Simulation summary

Crystal, Space group, Theory, Result
YIr2P, I41/amd, r²SCAN, cell volume 552.0 Å³; number of formula units Z 8
sodium zinc hydride (Na2ZnH4), No. 122, PBE, cell volume 408.2 Å³; number of formula units Z 4
yttrium osmium boride (Y3Os8B6), No. 69, r²SCAN, conventional cell volume (Z = 4) 922.1 Å³; volume per atom 13.56 Å³
cadmium zinc sulfide (CdZnS2), No. 33, r²SCAN, cell volume V (16 atoms) 356.5 Å³
MgSnO3, Ibca, HSE06, unit cell volume 916.8 Å³; number of atoms in the cell 80
CdGa2S4, Fd-3m, PBEsol, unit cell volume (Z = 8) 1114 Å³
KNO3, R3m, r²SCANh, volume of the conventional unit cell (hexagonal axes) 226.1 Å³; number of formula units Z 3; volume per atom 15.07 Å³
Zr-Au-Cd compound Zr3Au2Cd, No. 123, LDA, unit cell volume (6 atoms) 113.7 Å³